With DFT (r2SCAN), we obtain for cubic TiW (#227) a shear modulus of 53 GPa and a Young's modulus of 144 GPa.
Calculations on Np(PO4)F (P21/c) with DFT (r2SCAN) yield a shear modulus of 46.4 GPa, a Young's modulus of 123 GPa, a Poisson ratio of 0.33, a density of 6.13 g/cm³, a hydrostatic bulk modulus of 112 GPa and a universal anisotropy index of 3.9.
With r²SCAN+rVV10, we obtain for monoclinic Sc3S4 (#12) a shear modulus of 59 GPa and a Young's modulus of 145 GPa.
With r²SCAN+rVV10, we obtain for Au2GeTe2 (P21/c) a shear modulus of 7.1 GPa, a Young's modulus of 19.7 GPa, a Poisson ratio of 0.39, a density of 8.36 g/cm³, a hydrostatic bulk modulus of 26.5 GPa and a universal anisotropy index of 4.5.